DFT results

Compound, Symmetry, Functional, Remark, net magnetization [μB/atom]
monoclinic Cl3 Li1 Mg1, C2/m, r2SCAN0, -, 0.00
thenardite-type silver sulfate, -, DFT (PBE), -, 0.00
hexagonal La1 O6 Sb1 Sn1, P6_322, DFT (r2SCAN), -, 0.00
cubic Cu2 Ga1 Ti1, Fm-3m, r2SCANh, -, 0.00
βI-lithium cobalt silicate, -, r2SCAN+U, -, 0.00
UScTc2, R-3m, DFT (r2SCAN), -, 0.00
monoclinic F4 Ir1 Li1, P2_1/c, r2SCAN+rVV10, -, 0.00
rhombohedral F17 Pb4 Y3, R-3, r2SCANh, -, 0.00
V3Mn3Ga2N2, P-4m2, DFT (PBE), -, 0.39
rhombohedral Cu4 K1 Te4, R-3m, DFT (r2SCAN), -, 0.00
KCrAs, P4/nmm, DFT (r2SCAN), -, 0.00
H-LaBO3, P21/m, r2SCANh, -, 0.00
half-Heusler LiInGe, -, DFT (r2SCAN), -, 0.00
GeO(SO4), C2/c, r2SCAN+D4, -, 0.00
LiCuFe2S4, I-4, DFT (r2SCAN), -, 0.00
cubic ordered IrGe0.5Si0.5, Fm-3m, DFT (PBEsol), doubtful, 0.08
NiPtAl, C2/m, DFT (PBE), -, 0.00
YNiAl4Si2, R-3m, DFT (PBE), -, 0.00
tetragonal Fe3 Ni4 Sb4, I-42m, DFT (r2SCAN), -, 1.09
scheelite-type rubidium pertechnetate, -, DFT (r2SCAN), -, 0.00
rhombohedral B6 Ce5 Fe2, R-3m, DFT (PBE), -, 0.00
NaTl3F4, R-3m, DFT (PBE), -, 0.00
Co3NiB2, Fmm2, DFT (r2SCAN), -, 0.00
monoclinic Co1 Ga1 Ni5, Cm, DFT (r2SCAN), the magnetic order is undecided, 0.61